Simulation summary

r2SCAN+rVV10 gives MoP(10-11) on top of SnSe(010) (Cmcm) (remark: this method failed a lab check: work of separation) a work of separation W$_{sep}$ of 1.51 J/m2.